With PBEsol, we obtain for hafnium tantalum niobium carbide (Hf2TaNbC4) (R-3m) a shear modulus of 214 GPa and a Young's modulus of 517 GPa.
Calculations on calcium lutetium oxide (Ca3Lu4O9) (R3) with r²SCAN yield a shear modulus of 54.2 GPa, a Young's modulus of 143 GPa, a Poisson ratio of 0.32, a density of 6.96 g/cm³, a hydrostatic bulk modulus of 134 GPa and a universal anisotropy index of 0.89.
With r²SCAN, we obtain for HfV2H4 (I41/a) a shear modulus of 75.0 GPa, a Young's modulus of 198 GPa, a Poisson ratio of 0.32, a density of 8.33 g/cm³, a hydrostatic bulk modulus of 181 GPa and a universal anisotropy index of 0.13.
With r²SCAN, we obtain for calcium lanthanum phosphide (Ca3LaP3) (P213) a shear modulus of 32.9 GPa, a Young's modulus of 82.1 GPa, a Poisson ratio of 0.25, a density of 3.38 g/cm³, a hydrostatic bulk modulus of 54.4 GPa and a universal anisotropy index of 0.31.
Calculations on hafnium titanium phosphide (HfTi2P) (Cmcm) with r²SCAN yield a shear modulus of 86.6 GPa, a Young's modulus of 218 GPa, a Poisson ratio of 0.26, a density of 7.66 g/cm³, a hydrostatic bulk modulus of 152 GPa and a universal anisotropy index of 0.25.
With r²SCAN, we obtain for Mo2NiRh intermetallic (Pmmn) a shear modulus of 121 GPa, a Young's modulus of 317 GPa, a Poisson ratio of 0.31, a density of 10.7 g/cm³, a hydrostatic bulk modulus of 272 GPa and a universal anisotropy index of 0.35.
With r²SCAN, we obtain for La4Au intermetallic (I4/mmm) a shear modulus of 19.3 GPa, a Young's modulus of 49.3 GPa, a Poisson ratio of 0.28, a density of 7.37 g/cm³, a hydrostatic bulk modulus of 36.7 GPa and a universal anisotropy index of 0.74.
With r²SCAN+rVV10, we obtain for silver bismuth indium selenide (AgBiIn4Se8) (R3m) a shear modulus of 13.4 GPa, a Young's modulus of 37.3 GPa, a Poisson ratio of 0.40, a density of 6.16 g/cm³, a hydrostatic bulk modulus of 59.3 GPa and a universal anisotropy index of 2.6.
Calculations on calcium gold antimonide (Ca6AuSb2) (P-62m) with r²SCAN+rVV10 yield a shear modulus of 26.8 GPa, a Young's modulus of 66.1 GPa, a Poisson ratio of 0.23, a density of 4.19 g/cm³, a hydrostatic bulk modulus of 41.2 GPa and a universal anisotropy index of 0.09.
Calculations on Ca3IrCu (Pmmn) with r²SCAN yield a shear modulus of 18.4 GPa, a Young's modulus of 47.5 GPa, a Poisson ratio of 0.29, a density of 5.00 g/cm³, a hydrostatic bulk modulus of 34.9 GPa and a universal anisotropy index of 2.4.
Calculations on lithium tantalum oxide (Li3Ta12O31) (Pm) with r²SCAN yield a shear modulus of 81 GPa and a Young's modulus of 207 GPa.
Calculations on Y6Si2PTe3 (C2/m) with r²SCAN+rVV10 yield a shear modulus of 47.0 GPa, a Young's modulus of 115 GPa, a Poisson ratio of 0.23, a density of 5.20 g/cm³, a hydrostatic bulk modulus of 70.9 GPa and a universal anisotropy index of 0.69.
With r²SCAN, we obtain for calcium gallium fluoride (CaGaF5) (C2/c) a shear modulus of 35.4 GPa, a Young's modulus of 92.9 GPa, a Poisson ratio of 0.31, a density of 3.48 g/cm³, a hydrostatic bulk modulus of 82.4 GPa and a universal anisotropy index of 4.2.
With r²SCAN, we obtain for FeIr2Cu intermetallic (R-3m) a shear modulus of 116 GPa, a Young's modulus of 302 GPa, a Poisson ratio of 0.30, a density of 15.8 g/cm³, a hydrostatic bulk modulus of 249 GPa and a universal anisotropy index of 0.65.
Calculations on AlP (aluminum phosphide) (P42/mnm) with r²SCAN yield a shear modulus of 35 GPa and a Young's modulus of 92 GPa.
With r²SCAN, we obtain for Sr2TeF2 (I4/mmm) a shear modulus of 26.7 GPa, a Young's modulus of 68.1 GPa, a Poisson ratio of 0.28, a density of 4.96 g/cm³, a hydrostatic bulk modulus of 50.5 GPa and a universal anisotropy index of 0.39.
Calculations on barium iridium germanide (Ba2IrGe) (R3m) with r²SCAN+rVV10 yield a shear modulus of 6.4 GPa, a Young's modulus of 17.4 GPa, a Poisson ratio of 0.37, a density of 6.14 g/cm³, a hydrostatic bulk modulus of 19.9 GPa and a universal anisotropy index of 18.
Calculations on SrCa3Mg4 intermetallic (P4/mmm) with r²SCAN yield a shear modulus of 14.8 GPa, a Young's modulus of 37.0 GPa, a Poisson ratio of 0.25, a density of 1.94 g/cm³, a hydrostatic bulk modulus of 24.8 GPa and a universal anisotropy index of 2.8.
With r²SCAN, we obtain for Zr5GeSb3 (P63/mcm) a shear modulus of 71 GPa and a Young's modulus of 177 GPa.
With r²SCAN, we obtain for Gd2AsO5 (P4/n) a shear modulus of 76 GPa and a Young's modulus of 194 GPa.
With r²SCAN, we obtain for Ti4PS5 (C2/m) a shear modulus of 55.9 GPa, a Young's modulus of 136 GPa, a Poisson ratio of 0.22, a density of 3.56 g/cm³, a hydrostatic bulk modulus of 79.1 GPa and a universal anisotropy index of 0.51.
Calculations on Bi2Sn3Te2S4 (R-3m) with r²SCAN+rVV10 yield a shear modulus of 22.9 GPa, a Young's modulus of 57.5 GPa, a Poisson ratio of 0.26, a density of 6.32 g/cm³, a hydrostatic bulk modulus of 37.9 GPa and a universal anisotropy index of 1.1.
Calculations on YPd4Al3 intermetallic (R-3m) with r²SCAN yield a shear modulus of 52.9 GPa, a Young's modulus of 139 GPa, a Poisson ratio of 0.31, a density of 7.41 g/cm³, a hydrostatic bulk modulus of 117 GPa and a universal anisotropy index of 0.42.
Calculations on niobium chromium silicide (NbCrSi) (P-62m) with r²SCAN yield a shear modulus of 113 GPa, a Young's modulus of 279 GPa, a Poisson ratio of 0.23, a density of 6.53 g/cm³, a hydrostatic bulk modulus of 174 GPa and a universal anisotropy index of 0.13. Experimentally, it has a density of 6.6 g/cm³ (Fe2P type, direct density measurement).